Q: What does r²SCAN+rVV10 give for ZnMgS₂ (space group Pmn2₁)?
A: The cell volume per atom is 20.9 Å³/atom.